First-principles data

With r2SCAN, we obtain for tetragonal neptunium(V) fluoride (I4/m) a cell volume of 191.2 Å³, a number of formula units Z of 2 and a volume per atom of 15.93 Å³. Calculations on rhombohedral Li₄ScMgBi₃ (R3m) with r2SCAN+rVV10 yield a cell volume (hexagonal axes) of 608.9 Å³, a number of formula units Z of 3 and a volume per atom of 22.55 Å³. With PBEsol, we obtain for Sn3Pb5S2Se4Te2 (I4/mmm) a cell volume (Z = 2) of 908.9 Å³. Calculations on cubic Zr₃TiS₈ (P4̄3m) with LDA yield a cell volume of 230.7 Å³, a number of formula units Z of 1 and a volume per atom of 19.22 Å³. With SCAN, we obtain for cubic germanium(II) selenide a cell volume (Z = 4) of 175.8 Å³. Calculations on orthorhombic vanadium dioxide fluoride (Imma) with r2SCAN yield a cell volume (Z = 4) of 198.8 Å³ and a volume per atom of 12.43 Å³. With r2SCAN, we obtain for monoclinic VMoPt₆ (C2/m) a cell volume (Z = 2) of 240.2 Å³. Calculations on monoclinic ordered K₀.₅Na₀.₅MnO₂ (Pm) with r2SCAN+U+rVV10 yield a cell volume of 96.72 Å³ and a number of atoms in the cell of 8. Calculations on Fe3InAl2 (P4/mmm) with HSE06 (remark: doubtful: the cell isn't fully relaxed) yield a cell volume (6 atoms) of 89.33 Å³. With PBE, we obtain for cubic Laves phase UOs₂ a cell volume (Z = 8) of 427.0 Å³. With PET-OMAD-S (machine-learned potential), we obtain for AgCu2Al3O6 (C2/m) a cell volume (24 atoms) of 246.3 Å³ and a volume per atom of 10.26 Å³. With r2SCANh, we obtain for triclinic Pb₂YF₇ (P1) a cell volume of 722.5 Å³ and a number of atoms in the cell of 50. Calculations on LaCoN3 (C2/m) with r2SCAN+rVV10 yield a cell volume of 309.4 Å³ and a number of formula units Z of 4. With PBEsol, we obtain for hexagonal ZrNiSi (P6̄2m) a cell volume of 131.5 Å³ and a number of formula units Z of 3. With LAK, we obtain for tetragonal TaNbPd (P4/nmm) a cell volume (6 atoms) of 107.0 Å³ and a volume per atom of 17.83 Å³. With PET-OMAD-S (machine-learned potential), we obtain for monoclinic HfSnO₄ (P2/c) a cell volume (12 atoms) of 165.5 Å³.